Calculated properties

r2SCAN+rVV10 predicts that BaMnSnS4 (space group Fdd2, No. 43) has an elastic stiffness C44 of 13.7 GPa, an elastic stiffness C55 of 20.5 GPa and an elastic stiffness C66 of 15.5 GPa.

r2SCAN+U predicts that TiVF6 (space group R-3, No. 148) has an elastic stiffness C11 of 48.2 GPa, an elastic stiffness C12 of -26.9 GPa, an elastic stiffness C13 of 14.7 GPa, an elastic stiffness C33 of 70.7 GPa, an elastic stiffness C44 of 43.3 GPa and an elastic stiffness C14 of -23.6 GPa.

r2SCAN+U predicts that ZrTiMoO6 (space group Pc, No. 7) has an elastic stiffness C44 of 103 GPa, an elastic stiffness C55 of 102 GPa, an elastic stiffness C66 of 208 GPa, an elastic stiffness C15 of -8.1 GPa, an elastic stiffness C25 of 2.2 GPa and an elastic stiffness C35 of -0.7 GPa.

r2SCAN+rVV10 gives C10H16Cu3N10Zn (space group P-1, No. 2) an elastic stiffness C11 of 44.3 GPa, an elastic stiffness C12 of 15.9 GPa, an elastic stiffness C13 of 21.6 GPa, an elastic stiffness C22 of 19.5 GPa, an elastic stiffness C23 of 14.9 GPa and an elastic stiffness C33 of 45.6 GPa.

r²SCAN gives Zn2PtO4 (space group Imma, No. 74) an elastic stiffness C11 of 229 GPa, an elastic stiffness C12 of 111 GPa, an elastic stiffness C13 of 134 GPa, an elastic stiffness C22 of 331 GPa, an elastic stiffness C23 of 142 GPa and an elastic stiffness C33 of 219 GPa.

r2SCAN+rVV10 predicts that C3H4Cl2CuN2S (space group P2_1/c, No. 14) has an elastic stiffness C44 of 20.3 GPa, an elastic stiffness C55 of 13.8 GPa, an elastic stiffness C66 of 9.5 GPa, an elastic stiffness C15 of -0.9 GPa, an elastic stiffness C25 of 1.3 GPa and an elastic stiffness C35 of -2.5 GPa.

r2SCAN+rVV10 predicts that C18H16CdN14O2 (space group P-1, No. 2) has an elastic stiffness C11 of 29.2 GPa, an elastic stiffness C12 of 23.2 GPa, an elastic stiffness C13 of 17.6 GPa, an elastic stiffness C22 of 69.0 GPa, an elastic stiffness C23 of 39.1 GPa and an elastic stiffness C33 of 48.8 GPa.

r2SCAN+U predicts that Mn3Sn(PO4)4 (space group Pm, No. 6) has an elastic stiffness C11 of 95.4 GPa, an elastic stiffness C12 of 3.3 GPa, an elastic stiffness C13 of 24.6 GPa, an elastic stiffness C22 of 160 GPa, an elastic stiffness C23 of -6.6 GPa and an elastic stiffness C33 of 116 GPa.

r²SCAN predicts that TaCo5Ga4 (space group P4/mmm) has an elastic stiffness C11 of 256 GPa, an elastic stiffness C12 of 116 GPa, an elastic stiffness C13 of 140 GPa, an elastic stiffness C33 of 277 GPa, an elastic stiffness C44 of 122 GPa and an elastic stiffness C66 of 109 GPa.

r²SCAN gives AgPd2F5 (space group C2/m, No. 12) (remark: elastically unstable) an elastic stiffness C46 of 12.3 GPa.

r²SCAN gives monoclinic InPO4·2H2O an elastic stiffness C11 of 105 GPa, an elastic stiffness C12 of 49.4 GPa, an elastic stiffness C13 of 25.5 GPa, an elastic stiffness C22 of 102 GPa, an elastic stiffness C23 of 29.1 GPa and an elastic stiffness C33 of 119 GPa.

r2SCAN+U predicts that WMoF6 (space group R-3, No. 148) has an elastic stiffness C11 of 40.8 GPa, an elastic stiffness C12 of 6.7 GPa, an elastic stiffness C13 of 27.8 GPa, an elastic stiffness C33 of 56.5 GPa, an elastic stiffness C44 of 35.9 GPa and an elastic stiffness C14 of -17.8 GPa.

r²SCAN gives NaMg2(SeO3)2(OH) (space group Pnma, No. 62) an elastic stiffness C11 of 93.9 GPa, an elastic stiffness C12 of 26.1 GPa, an elastic stiffness C13 of 52.5 GPa, an elastic stiffness C22 of 106 GPa, an elastic stiffness C23 of 26.8 GPa and an elastic stiffness C33 of 96.5 GPa.

r2SCAN+rVV10 gives Sn3WO6 (space group C2/c, No. 15) an elastic stiffness C46 of 2.5 GPa.

r²SCAN gives CaTa4O8 (space group Cm) an elastic stiffness C46 of -14.5 GPa.

r2SCAN+rVV10 gives Hf2PSe2 (space group R-3m, No. 166) an elastic stiffness C11 of 164 GPa, an elastic stiffness C12 of 37.5 GPa, an elastic stiffness C13 of 16.0 GPa, an elastic stiffness C33 of 56.6 GPa, an elastic stiffness C44 of 16.2 GPa and an elastic stiffness C14 of -5.8 GPa.